First-principles data

Formula, Symmetry, Case, Functional, "Relative permittivity εr (static, AMSET input)", Effective POP energy [meV]
Al2MgGeN4, I-42m, -, phonons at Γ and the response to a field (r²SCAN), 8.3, 102
PoSe2, P-3m1, "temperature: 300, bands: hse06, carriers: electrons, doping: 19", phonons at Γ and the response to a field (r²SCAN+rVV10), 74.9, 21
Sn3Rh2S3, R-3, -, phonons at Γ and the response to a field (r²SCAN+rVV10), 20.4, 25
Be3P2, I-42d, "temperature: 300, bands: hse06, carriers: electrons, doping: 19", phonons at Γ and the response to a field (r²SCAN+rVV10), 15.2, 65